First-principles data

crystal	theory	remark	pressure [GPa]
Si:H glass (32 at.% H, ρ = 1.885 g/cm³)	r2SCAN+rVV10	a learned potential made the glass; the alloy has partly unmixed	0.7
Si$_{0.6}$N$_{0.4}$:H glass (50 at.% H, ρ = 1.970 g/cm³)	r2SCAN+rVV10	a learned potential made the glass	4.0
amorphous Si55H37N8 at 1.890 g/cm³	r2SCAN+rVV10	a learned potential made the glass	0.7
SiN glass (atomic ratio Si:N = 45:55, ρ = 2.443 g/cm³)	r2SCAN+rVV10	a learned potential made the glass	-7.2
Si$_{0.179}$C$_{0.821}$:H glass (33 at.% H, ρ = 2.372 g/cm³)	r2SCAN+rVV10	a learned potential made the glass; the glass is under strong stress	12.5
Si$_{0.321}$C$_{0.679}$:H glass (16 at.% H, ρ = 2.452 g/cm³)	r2SCAN+rVV10	a learned potential made the glass	2.4